First-principles data

Calculations on CaMg2WO6 [R3] with HSE06 yield a cell volume V (hexagonal axes) of 345.8 Å³ and a number of atoms in the cell of 30.
With MACE-MPA-0 (machine-learned potential), we obtain for Cu6Rh [R-3m] a unit cell volume (hexagonal axes) of 261.3 Å³, a number of formula units Z of 3 and a volume per atom of 12.44 Å³.
With r2SCAN+U, we obtain for MnB2O4 [Pbcn] a unit-cell volume (28 atoms) of 285.6 Å³.
Calculations on In2Cd [C2/m] with PBEsol yield a unit cell volume of 145.2 Å³, a number of atoms in the cell of 6 and a volume per atom of 24.20 Å³.
Calculations on Co6Ge2Si [P-62m] with HSE06 (remark: doubtful: the cell isn't fully relaxed) yield a cell volume V (Z = 1) of 113.4 Å³.
With HSE06, we obtain for AlRhIrTa [R3m] a volume of the conventional unit cell (hexagonal axes, 12 atoms) of 179.2 Å³ and a volume per atom of 14.93 Å³.
Calculations on CaCu3Te4 [P-43m] with r2SCAN+rVV10 yield a unit-cell volume of 204.0 Å³, a number of formula units Z of 1 and a volume per atom of 25.50 Å³.
With r2SCAN+rVV10, we obtain for PtZnO3 [R-3] a unit cell volume (hexagonal axes) of 321.9 Å³ and a number of atoms in the cell of 30.
With MACE-MPA-0 (machine-learned potential), we obtain for In2Al3N4Sb [Cm] (remark: doubtful: it relaxed to a cell whose proportions differ from the given one's by over 8%) a volume of the unit cell of 311.1 Å³ and a number of formula units Z of 2.
Calculations on Zr3In2 [R-3m] with r²SCAN yield a conventional cell volume (hexagonal axes) of 337.2 Å³, a number of formula units Z of 3 and a volume per atom of 22.48 Å³.
Calculations on CuAu-ordered AgInSe2 [P-4m2] with r²SCAN yield a cell volume of 112.1 Å³ and a number of atoms in the cell of 4.
Calculations on Bi2RuFeO6 [R3] with PBEsol (remark: doubtful) yield a unit cell volume (hexagonal axes) of 363.2 Å³ and a number of atoms in the cell of 30.
With HISS, we obtain for PbZnAg2Te4 [I-42m] a volume of the conventional unit cell of 522.8 Å³ and a number of atoms in the cell of 16.
With r²SCAN, we obtain for Pt2Co2V [I4/mmm] a conventional cell volume (Z = 2) of 131.3 Å³.
Calculations on aluminum tantalate [P21/c] with r²SCAN yield a unit cell volume of 124.2 Å³ and a number of atoms in the cell of 12.
Calculations on RuGd2O5 [C2/m] with r2SCAN+rVV10 yield a volume of the unit cell of 433.3 Å³ and a number of formula units Z of 4.
With LDA, we obtain for PtAl4 [R-3m] a unit cell volume (hexagonal axes) of 231.8 Å³ and a number of formula units Z of 3.
With PBE0, we obtain for Engel's salt (KMgH9C2O10) a cell volume of 217.3 Å³ and a number of formula units Z of 1.
With LDA, we obtain for CdI2-type hafnium diselenide a volume of the conventional unit cell of 69.43 Å³ and a number of atoms in the cell of 3.
Calculations on Cu2MgSiTe4 [Pnma] with r2SCAN+rVV10 yield a unit cell volume (Z = 4) of 877.8 Å³.
Calculations on CuS2F [C2221] with r2SCAN+rVV10 yield a unit cell volume of 251.7 Å³ and a number of formula units Z of 4.
With LDA, we obtain for TiVO4 [I-4m2] a unit cell volume of 127.1 Å³, a number of formula units Z of 2 and a volume per atom of 10.59 Å³.
Calculations on TaZr2Te6 [C2/m] with rev-vdW-DF2 yield a unit cell volume of 515.2 Å³, a number of atoms in the cell of 18 and a volume per atom of 28.62 Å³.
With r2SCAN+rVV10, we obtain for Hf2GeSb3 [P-4m2] a unit cell volume (Z = 1) of 132.1 Å³.
Calculations on AlIn3Sb4 [P3m1] with LDA yield a cell volume (8 atoms) of 259.1 Å³.
With r2SCAN+U, we obtain for FeCa4O5 [C2/m] a volume of the conventional unit cell of 259.8 Å³ and a number of formula units Z of 2.
With SevenNet-l3i5 (machine-learned potential), we obtain for Al2Ga2N3P [P3m1] a cell volume (Z = 1) of 101.7 Å³ and a volume per atom of 12.72 Å³.
With r²SCAN, we obtain for Mn2CrB4 [Immm] a unit cell volume (14 atoms) of 113.4 Å³.
With PBE+D3(BJ), we obtain for In3P2Sb [I-4m2] a unit cell volume of 340.1 Å³, a number of formula units Z of 2 and a volume per atom of 28.34 Å³.
Calculations on La6C2BiSb [Fm-3m] with HSE06 yield a volume of the unit cell (Z = 4) of 1123 Å³.
With optB88-vdW, we obtain for GaTi3B [Pm-3m] a unit-cell volume (5 atoms) of 76.29 Å³.
With r²SCAN, we obtain for Al6Zn2Fe4Gd [Immm] a unit cell volume of 382.5 Å³ and a number of formula units Z of 2.